Computed values

tetragonal Pt7InSi2 [I4/mmm, #139]; r2SCAN; avg. Bader vol. (Pt): 18.5 Å3; avg. Bader vol. (In): 13.1 Å3; avg. Bader vol. (Si): 7.2 Å3
tetragonal ZrNb2Al4 [I4/mmm, #139]; r2SCAN; avg. Bader vol. (Zr): 16.7 Å3; avg. Bader vol. (Nb): 18.4 Å3; avg. Bader vol. (Al): 17.3 Å3
Lu7Te [Cmcm]; r2SCAN; avg. Bader vol. (Lu): 27.0 Å3; avg. Bader vol. (Te): 36.0 Å3
La2Mg3 [P4/mmm]; r2SCAN; avg. Bader vol. (La): 32.5 Å3; avg. Bader vol. (Mg): 28.3 Å3
C12H10Br2N2Zn [P-1]; r2SCAN+rVV10; avg. Bader vol. (N): 13.7 Å3; avg. Bader vol. (H): 6.4 Å3; avg. Bader vol. (Zn): 12.7 Å3; avg. Bader vol. (C): 10.5 Å3; avg. Bader vol. (Br): 40.2 Å3
trigonal YbZn2P2 [P-3m1, #164]; r2SCAN; avg. Bader vol. (Yb): 15.7 Å3; avg. Bader vol. (Zn): 13.6 Å3; avg. Bader vol. (P): 24.6 Å3
orthorhombic GaSn [Cmcm, #63]; r2SCAN; avg. Bader vol. (Ga): 19.4 Å3; avg. Bader vol. (Sn): 27.0 Å3
YNi2Ga3 [P6/mmm]; r2SCAN; avg. Bader vol. (Y): 15.7 Å3; avg. Bader vol. (Ni): 15.0 Å3; avg. Bader vol. (Ga): 16.2 Å3
hexagonal CeIrIn [P-62m, #189]; r2SCAN; avg. Bader vol. (Ce): 19.9 Å3; avg. Bader vol. (Ir): 25.9 Å3; avg. Bader vol. (In): 19.8 Å3
monoclinic NaAgZrSe3 [P2_1/m, #11]; r2SCAN; avg. Bader vol. (Na): 10.4 Å3; avg. Bader vol. (Ag): 19.4 Å3; avg. Bader vol. (Zr): 13.6 Å3; avg. Bader vol. (Se): 33.1 Å3
rhombohedral Hf2AsN [R3m, #160]; r2SCAN; avg. Bader vol. (Hf): 13.1 Å3; avg. Bader vol. (As): 22.1 Å3; avg. Bader vol. (N): 12.7 Å3
rhombohedral ordered Mg0.25Cd0.75Cl2 [R-3m, #166]; r2SCAN+rVV10; avg. Bader vol. (Mg): 5.6 Å3; avg. Bader vol. (Cd): 15.7 Å3; avg. Bader vol. (Cl): 29.4 Å3